First-principles data

When Ca3Pd4As4 (Immm) is calculated with DFT-r2SCAN, the volume of the conventional unit cell (Z = 2) is 417.6 Å³ and the volume per atom is 18.98 Å³. When AlPd8 (I4/mmm) is calculated with HSE12, the volume of the conventional unit cell is 264.2 Å³ and the number of formula units Z is 2. We ran DFT-r2SCAN on AlMg2O6Ta (R3) and found that its volume of the conventional unit cell (hexagonal axes, Z = 3) is 301.5 Å³. We ran r²SCANh on Ca8Ge15O40Ru (Pm) and found that its volume of the conventional unit cell (64 atoms) is 689.9 Å³. We ran revPBE on HfO4Zr (P-4m2) and found that its volume of the conventional unit cell is 69.78 Å³ and its number of formula units Z is 1. When Co3Ni (Pmmn) is calculated with DFT-r2SCAN, the volume of the conventional unit cell is 84.80 Å³, the number of atoms in the cell is 8 and the volume per atom is 10.60 Å³. We ran MACE-MPA-0 (machine-learned potential) on Al5RuU (P4/mmm) (remark: not the ground state) and found that its volume of the conventional unit cell is 127.2 Å³ and its number of formula units Z is 1. When CsTaTe3 (P63/mmc) is calculated with DFT-r2SCAN, the volume of the conventional unit cell (Z = 2) is 373.3 Å³. When In6NPSb4 (Pmm2) is calculated with DFT-PBEsol, the volume of the conventional unit cell is 347.3 Å³ and the number of formula units Z is 1. We ran DFT-PBEsol on Co2GeSi (P21) and found that its volume of the conventional unit cell is 89.85 Å³, its number of formula units Z is 2 and its volume per atom is 11.23 Å³. We ran DFT-r2SCAN on Mg2NiRu3Sb2 (P-4m2) and found that its volume of the conventional unit cell is 120.6 Å³ and its number of formula units Z is 1. When As2BiK4Mg4Sb (I4mm) is calculated with DFT-r2SCAN, the volume of the conventional unit cell (24 atoms) is 713.6 Å³.